Computed values

crystal; space group; method; result
ordered Hf0.75Zr0.25O2; P-4m2, tetragonal; PET-OMAD-S (machine-learned potential); "cell volume V 131.0 Å³; number of atoms in the cell 12"
Au3Pd2In; P-6m2; AM05; "cell volume V 100.6 Å³; number of formula units Z 1"
HfMnIr2; Fm-3m, cubic; DFT (r2SCAN); "cell volume V 253.8 Å³; number of atoms in the cell 16; volume per atom 15.86 Å³"
RbY(TeO3)2; Pnma, orthorhombic; LAK; cell volume V (Z = 4) 742.0 Å³